Computed values

crystal; symmetry; theory; result
BaTaP; P4/nmm; r2SCAN+rVV10; "Ta quadrupolar coupling constant C_Q (absolute value) 1000 MHz; max. NQR freq. (Ta) 214 MHz; V_zz at the P nucleus -1.01 ×10²¹ V/m²; η_Q(P) 0.00"
Ca3Zn2In; Cmmm, no. 65; r²SCAN; "In quadrupolar coupling constant C_Q (absolute value) 69.3 MHz; max. NQR freq. (In) 11.5 MHz"
Mg2ScNbO6; R3, no. 146; r²SCAN; "Nb quadrupolar coupling constant C_Q (absolute value) 31.0 MHz; max. NQR freq. (Nb) 5.17 MHz"
RbNaPoCl6; P312; r2SCAN+rVV10; "Na quadrupolar coupling constant C_Q (absolute value) 0.415 MHz; max. NQR freq. (Na) 0.208 MHz; V_zz at the Po nucleus -0.114 ×10²¹ V/m²; η_Q(Po) 0.00; V_zz at the Cl nucleus 14.9 ×10²¹ V/m²; η_Q(Cl) 0.11"
Ba2Cu2CrF12; P-1; r2SCAN+U; "Cu quadrupolar coupling constant C_Q (absolute value) 103 MHz; max. NQR freq. (Cu) 55.9 MHz; V_zz at the Cr nucleus -7.76 ×10²¹ V/m²; η_Q(Cr) 0.28; Cr quadrupolar coupling constant C_Q (absolute value) 28.2 MHz; max. NQR freq. (Cr) 14.3 MHz"
CrTiN; P4/nmm, no. 129; r²SCAN; "Ti quadrupolar coupling constant C_Q (absolute value) 3.89 MHz; max. NQR freq. (Ti) 0.834 MHz; V_zz at the N nucleus 0.13 ×10²¹ V/m²; η_Q(N) 0.00; N quadrupolar coupling constant C_Q (absolute value) 0.066 MHz; max. NQR freq. (N) 0.049 MHz"
C14H8N2S2; P21/c; r2SCAN+rVV10; "S quadrupolar coupling constant C_Q (absolute value) 27.8 MHz; max. NQR freq. (S) 15.0 MHz"
Zr5InGa2; I4/mcm; r²SCAN; "Ga quadrupolar coupling constant C_Q (absolute value) 17.2 MHz; max. NQR freq. (Ga) 9.68 MHz"
baria (BaO); P63/mmc, no. 194; r2SCAN+rVV10; "O quadrupolar coupling constant C_Q (absolute value) 0.222 MHz; max. NQR freq. (O) 0.067 MHz"
K5NaO2Cl2; Amm2, no. 38; r2SCAN+rVV10; "O quadrupolar coupling constant C_Q (absolute value) 0.925 MHz; max. NQR freq. (O) 0.277 MHz"
LaZnPO; P4/nmm, no. 129; r²SCAN; "Zn quadrupolar coupling constant C_Q (absolute value) 1.18 MHz; max. NQR freq. (Zn) 0.355 MHz; V_zz at the P nucleus -1.11 ×10²¹ V/m²; η_Q(P) 0.00; V_zz at the O nucleus 0.76 ×10²¹ V/m²; η_Q(O) 0.00"
VCrP2; P-3m1, no. 164; r²SCAN; "Cr quadrupolar coupling constant C_Q (absolute value) 12.6 MHz; max. NQR freq. (Cr) 7.13 MHz; V_zz at the P nucleus 0.54 ×10²¹ V/m²; η_Q(P) 0.33"